Simulation summary

| formula | symmetry | system | method | result |
|---|---|---|---|---|
| γ-Cu₃Sn | - | Cu 2p core level, reference: copper, in space group 225 | DFT (r2SCAN) | binding energy from the Fermi level 933.40 eV; binding energy shift 0.70 eV; initial state part of the shift 0.45 eV; screening part of the shift 0.24 eV |
| ScHgZnAl | #216 | keeping the ScAgZnAl lattice | PBEsol+SOC | lowest optical phonon at the zone centre (negative if imaginary) 123.6 cm⁻¹ |
| NiRh₄ZnIn₂ | #123 | - | r2SCAN+SOC | orbital moments (spins along c, Ni) 0.088 μB; orbital moments (spins along a, Ni) 0.094 μB |
| Ru₅Os₃PdPt | #166 | - | HSE06+D3 | calculated band gap 0.00 eV |
| Y₃Cu₃Ga₈ | #71 | - | DFT (r2SCAN) | resistivity times mean free path along worst axis 34.5 ×10⁻¹⁶ Ω m² |
| Mg₂Co₃O₈ | #186 | evaluated at temperature T = 600 K | r2SCAN+U | cubic forces at classical thermal displacements percent of harmonic 18; four phonon percent of heat carrying phonons scattering 5; tunnelling percent of conductivity 6 |
| BaLaAu₂ | #123 | - | DFT (r2SCAN) | unscreened plasma energy of free electrons 4.54 eV; least unscreened plasma energy over polarisations 4.22 eV; lowest plasmon 9.96 eV; plasmonic quality −ε1/ε2 at 633 nm 0.49; sunlight absorbed by an opaque piece 42 %; daylight through a 10 nm film 51 % |
| Sr₃Ga₂P₄ | #15 | - | DFT (r2SCAN) | volume 24.9 Å³ per atom |